CuAgAu2 [P4/mmm, No. 123] by DFT (r2SCAN) -> resistivity ρ at 300 K 3 μΩ cm